With DFT (r2SCAN), we obtain for CuAl2 alloyed with Bi at 6 of 16 Al positions (remark: it fails the test of stability) a volume change vs. the unreacted elements of -2.31 %, a formation energy of 0.0841 eV/atom and an energy relative to competing phases of 0.2439 eV/atom. Calculations on bulk Ni3In with DFT (r2SCAN) yield a volume change vs. the unreacted elements of -12.4 %, a formation energy of -22.24 kJ/mol, an energy relative to competing phases of 20.8 kJ/mol, a Young's modulus of 171 GPa, a bulk modulus (K) of 167 GPa and a shear modulus of 64 GPa. Calculations on CuSn alloyed with Zn at 5 of 10 Sn positions with DFT (r2SCAN) (remark: it fails the test of stability) yield a volume change vs. the unreacted elements of -0.86 %, a formation energy of 0.0428 eV/atom and an energy relative to competing phases of 0.1227 eV/atom. Calculations on Au3Zn with Ni substituted for 10 of the 24 Au atoms and In for 3 of the 8 Zn atoms with DFT (r2SCAN) yield a volume change vs. the unreacted elements of -4.66 %, a formation energy of -0.1004 eV/atom and an energy relative to competing phases of 0.0388 eV/atom.